First-principles data

When CsCrH4 (C2/m) is calculated with r²SCAN shifted to the HSE06 gap, the onset of direct absorption at 1 per μm is 2.83 eV, the calculated onset above band gap is 0.20 eV, the onset of direct absorption at 10 per μm is 2.88 eV, the direct absorption at 589 nm is 0.00 per μm and the efficiency of an ideal solar cell 0.5 μm thick by direct absorption is 6.2 %. We ran r²SCAN+rVV10 on a (110)-oriented CuHg2AlTe4 surface (Pmn21) (terminated by CuTe over HgTe) and found that its tensile surface stress averaged over directions is 0.1 N/m. When RbHgSbCl6 (P312) is calculated with HSE06, the calculated band gap is 3.4 eV. We ran r2SCAN on Sr3N2 (R-3c) and found that its formation energy is -0.6 eV/atom. In the lab, Sr3N2 (phase not stated) shows a formation enthalpy of -391 kJ/mol (298 K). When Sc4Zn2InGa (R-3m) is calculated with r2SCAN, the field gradient's asymmetry (Ga) is 0.00, the quadrupole coupling size (Ga) is 0.894 MHz and the highest NQR line (Ga) is 0.447 MHz. We ran r2SCAN on NaScS2 (R-3m) and found that its bulk modulus is 57 GPa. We ran r2SCAN on LiCd2IO6 (R-3) and found that its mean Bader charge (Li) is 0.92 e, its mean Bader charge (Cd) is 1.37 e, its mean Bader charge (I) is 3.63 e and its mean Bader charge (O) is -1.22 e. When a (110)-oriented Sr5AgZn4 surface (P4/mmm) (5.4 Å film) is calculated with r2SCAN, the calculated band gap is 0.0 eV.